## Mg<sub>3</sub>V<sub>5</sub>O<sub>8</sub> (R-3m)
r2SCAN+U results
conventional cell volume (hexagonal axes): 470.4 Å³
number of formula units Z: 3
volume per atom: 9.800 Å³

## MgReO3 (R3c)
r2SCAN meta-GGA results
conventional cell volume (hexagonal axes, 30 atoms): 320.7 Å³

## tetragonal TlInTe2 (I4/mcm)
r2SCAN meta-GGA results
conventional cell volume (16 atoms): 545.8 Å³

## Au<sub>2</sub>CuIn<sub>2</sub> (C2/m)
PET-OMat-S (machine-learned potential) results
remark: doubtful: it relaxed to a cell whose proportions differ from the given one's by over 8%
conventional cell volume (10 atoms): 195.0 Å³

## Al<sub>4</sub>N<sub>2</sub>PAs (I-4)
PET-OMat-S (machine-learned potential) results
conventional cell volume: 245.1 Å³
number of atoms in the cell: 16

## Mg<sub>5</sub>HgO<sub>6</sub> (P2/m)
PET-OMat-S (machine-learned potential) results
conventional cell volume (12 atoms): 127.5 Å³

## nickel monoaluminide (R-3m)
DFT (PBEsol) results
conventional cell volume (hexagonal axes, Z = 3): 73.18 Å³
volume per atom: 12.20 Å³

## Ti2MoZn (Fm-3m)
DFT (PBEsol) results
conventional cell volume (16 atoms): 241.8 Å³

## Hf<sub>4</sub>Ru (I4/m)
DFT (PBEsol) results
conventional cell volume (10 atoms): 193.7 Å³

## Ca<sub>2</sub>BiNbO<sub>6</sub> (P4/mmm)
DFT (PBE) results
conventional cell volume: 151.7 Å³
number of formula units Z: 1

## Ag2GeTe2Se (Cc)
r2SCAN meta-GGA results
conventional cell volume (24 atoms): 673.9 Å³
volume per atom: 28.08 Å³

## MnCoTiSi2 (I-4m2)
MACE-MPA-0 (machine-learned potential) results
conventional cell volume (Z = 2): 134.3 Å³
volume per atom: 13.43 Å³

## molybdenum
PET-OMAD-S (machine-learned potential) results
conventional cell volume: 30.67 Å³
number of atoms in the cell: 2

## Re<sub>2</sub>C (P6<sub>3</sub>/mmc)
PBE+D3 results
conventional cell volume: 68.76 Å³
number of formula units Z: 2
volume per atom: 11.46 Å³

## HfCoGe (Pnma)
DFT (PBEsol) results
conventional cell volume: 176.2 Å³
number of atoms in the cell: 12

## In (Cmcm)
BEEF-vdW results
conventional cell volume: 116.2 Å³
number of atoms in the cell: 4
volume per atom: 29.05 Å³

## KRbBi2F8 (P2/m)
DFT (PBEsol) results
conventional cell volume: 211.5 Å³
number of formula units Z: 1
volume per atom: 17.62 Å³

## Y2Ge3N4 (Pma2)
r2SCAN meta-GGA results
conventional cell volume (Z = 8): 1066 Å³

## SiP<sub>2</sub>O<sub>6</sub>F<sub>2</sub> (P-3)
r2SCAN+D3(BJ) results
conventional cell volume (Z = 1): 122.9 Å³

## Ru4IrCoSi2 (P-4m2)
DFT (PBEsol) results
conventional cell volume (8 atoms): 104.4 Å³

## Gd5Ru2O12 (C2/m)
r2SCAN meta-GGA results
conventional cell volume (38 atoms): 516.8 Å³
volume per atom: 13.60 Å³

## MoSSe (P-6m2)
PBE+D3(BJ) results
conventional cell volume: 110.5 Å³
number of formula units Z: 2

## ZrTiAg8 (C2/m)
DFT (PBEsol) results
remark: doubtful: it relaxed to a cell whose proportions differ from the given one's by over 8%
conventional cell volume: 339.6 Å³
number of formula units Z: 2
volume per atom: 16.98 Å³

## L12 ZrRh3 (Pm-3m)
SCAN results
conventional cell volume: 60.16 Å³
number of atoms in the cell: 4

## silver tetrafluoroborate (Cmcm)
PET-MAD-S 1.6 (machine-learned potential) results
conventional cell volume (Z = 4): 320.2 Å³
volume per atom: 13.34 Å³

## Ti<sub>3</sub>TaSi<sub>8</sub> (C222)
DFT (PBEsol) results
conventional cell volume (24 atoms): 335.1 Å³

## Rb<sub>2</sub>TeCl<sub>4</sub>Br<sub>2</sub> (I4/mmm)
HSE06 hybrid DFT results
conventional cell volume (Z = 2): 606.9 Å³

## ZrCuIn (P6<sub>3</sub>/mmc)
DFT (PBEsol) results
conventional cell volume: 107.3 Å³
number of formula units Z: 2
volume per atom: 17.89 Å³

## Ni<sub>2</sub>AgAl<sub>3</sub> (P4/mmm)
r2SCAN meta-GGA results
conventional cell volume: 79.13 Å³
number of atoms in the cell: 6

## W2MoGe2Si4 (Cm)
DFT (PBEsol) results
conventional cell volume (18 atoms): 253.1 Å³

## MgLaFe<sub>2</sub>Sb<sub>2</sub> (P-3m1)
DFT (PBEsol) results
remark: doubtful
conventional cell volume (Z = 1): 119.9 Å³

## TlInGeSe<sub>3</sub> (P2<sub>1</sub>/m)
r2SCAN+rVV10 results
conventional cell volume (Z = 2): 326.5 Å³